Simulation summary

At the HSE06 hybrid DFT level, NaYb(CO$_{3}$)$_{2}$ in Pmc2$_{1}$, #26 shows a calculated electronic band gap of 3.25 eV. At the r2SCAN meta-GGA level, TaAl in Immm, #71 shows a volume of 17.3 Å³ per atom. According to r²SCAN+rVV10 with HSE06 band edges, Li on Pb's site in Na2PbI4 in Cmmm (remark: further charges may be stable) has a (0/-) acceptor level above the valence band of 0.69 eV and a (0/-) acceptor level below the conduction band of 2.87 eV. According to rVV10, Lu$_{2}$N in R$\bar{3}$m, #166 has a lowest optical phonon frequency at Γ (imaginary shown as negative) of 34.34 1/cm.